compound	space group	theory	result
L12 Fe3Ge	-	DFT (PBEsol)	volume of the conventional unit cell (4 atoms) 46.03 Å³
monoclinic Ba4HfSnO8	C2/m	DFT (LDA)	volume of the conventional unit cell 448.4 Å³; number of atoms in the cell 28; volume per atom 16.01 Å³
orthorhombic CdMg2Se3	Immm	DFT (r2SCAN)	volume of the conventional unit cell 257.0 Å³; number of formula units Z 2
Be2SnSiP4	I-4	optB86b-vdW	volume of the conventional unit cell 292.5 Å³; number of formula units Z 2; volume per atom 18.28 Å³
Hg5S2Te3	I-4m2	PET-OMat-S (machine-learned potential)	volume of the conventional unit cell 655.0 Å³; number of formula units Z 2
antifluorite dimagnesium germanide	-	DFT (r2SCAN)	volume of the conventional unit cell 256.6 Å³; number of atoms in the cell 12
La4InTe3	I4/mmm	r2SCAN+rVV10	volume of the conventional unit cell 548.0 Å³; number of atoms in the cell 16; volume per atom 34.25 Å³
monoclinic Ag2CdHg3Al2S8	C2	hybrid DFT (HSE06)	volume of the conventional unit cell 764.1 Å³; number of formula units Z 2
tetragonal barium aluminum niobate	P4/mmm	r2SCAN+D3(BJ)-ATM	volume of the conventional unit cell 127.9 Å³; number of formula units Z 1
tetragonal CaZn2Si2	I4/mmm	PET-MAD-S 1.6 (machine-learned potential)	volume of the conventional unit cell 178.0 Å³; number of atoms in the cell 10
rhombohedral Ba3Sb2O8	R-3m	DFT (PBEsol)	volume of the conventional unit cell (hexagonal axes, 39 atoms) 670.2 Å³
CoSi	P63/mmc	MACE-MPA-0 (machine-learned potential)	volume of the conventional unit cell 59.73 Å³; number of atoms in the cell 4
tetragonal chromium thiobromide	P42/mmc	DFT (PBE)	volume of the conventional unit cell 263.9 Å³; number of atoms in the cell 12
Nb2PdSn2	P63/mmc	DFT (r2SCAN)	volume of the conventional unit cell (Z = 2) 197.7 Å³; volume per atom 19.77 Å³
trigonal TmLu3Al8	P3m1	DFT (r2SCAN)	volume of the conventional unit cell 229.8 Å³; number of formula units Z 1
tetragonal ordered BaI0.5Br1.5	P-4m2	PBEsol+D3	volume of the conventional unit cell (6 atoms) 231.7 Å³; volume per atom 38.62 Å³